Calculated properties

* As4Eu3Si2 [P2_1/c, monoclinic]: r2SCAN+rVV10 net moment per formula unit 21.0 μB